Computed values

When melt-quenched amorphous Ge–As–Te (15 at.% Ge, 16 at.% As and 69 at.% Te) is calculated with r²SCAN+rVV10 (remark: a learned potential made the glass), the vibrational entropy (300 K) is 5.75 k_B per atom and the ZPVE is 20.0 meV per atom.

When melt-quenched amorphous ZnInGaSiOx (Zn:In:Ga:Si = 46:20:17:17) is calculated with r²SCAN+rVV10 (remark: a learned potential made the glass), the vibrational entropy (300 K) is 2.50 k_B per atom and the ZPVE is 70.3 meV per atom.

We ran r²SCAN+rVV10 on melt-quenched amorphous LaTaZrTeOx (La:Ta:Zr:Te = 59:31:5:5) (remark: a learned potential made the glass) and found that its vibrational entropy (300 K) is 2.85 k_B per atom and its ZPVE is 59.3 meV per atom.

We ran r²SCAN+rVV10 on melt-quenched amorphous SiAlZrBOx (Si:Al:Zr:B = 42:23:23:12) (remark: a learned potential made the glass) and found that its vibrational entropy (300 K) is 1.84 k_B per atom and its ZPVE is 95.1 meV per atom.